Calculated properties

Task: estimate the r2SCAN result for PrMn2Si2 (space group I4/mmm).
Answer: ΔHf -0.6 eV/atom

Task: estimate the r2SCAN result for Sr2Al2Si (space group C2/m).
Answer: ΔHf -0.4 eV/atom

Measurements on Ag3Sn (Pmmn) find a formation enthalpy of -16.8 kJ/mol (298 K).
Task: estimate the LDA result for Ag3Sn (space group P63/mmc) (remark: doubtful: it includes the strain energy of another functional's geometry).
Answer: ΔHf 0.0 eV/atom

Task: estimate the r2SCAN result for Sc10Pt4Cu3Ag3Sn6Sb4 (space group P2).
Answer: ΔHf -0.8 eV/atom

Q: What does r2SCAN give for Nb4Se3S5 (space group P3m1) (remark: doubtful: it includes the strain energy of another functional's geometry)?
A: The ΔHf is -1.1 eV/atom.

Q: What does r2SCAN give for MoZn2 (space group P63/mmc)?
A: The ΔHf is 0.0 eV/atom.

Q: What does r²SCAN+SOC give for InB4As2P3 (space group R3m)?
A: The ΔHf is -0.1 eV/atom.

Task: estimate the r2SCAN result for La3Al2Si2 (space group Immm).
Answer: ΔHf -0.7 eV/atom

Task: estimate the r2SCAN result for LiGaW2O8 (space group P2/c).
Answer: ΔHf -2.3 eV/atom

Task: estimate the optB88-vdW result for cubic spinel ZnGa2O4.
Answer: ΔHf -2.0 eV/atom

Q: What does r2SCAN give for Cu2InS3 (space group Cc)?
A: The ΔHf is -0.5 eV/atom.

Task: estimate the r²SCAN+SOC result for HfCu (space group Pmma) (remark: doubtful: it includes the strain energy of another functional's geometry).
Answer: ΔHf -0.1 eV/atom